Calculated properties

YScAg₂S₄ [Cmm2]
functional: PET-MAD-S 1.6 (machine-learned potential)
unit cell volume: 329.7 Å³
number of atoms in the cell: 16

Mg₃CdTe₃S [R3m]
functional: DFT-LDA
unit cell volume (hexagonal axes): 722.9 Å³
number of formula units Z: 3
volume per atom: 30.12 Å³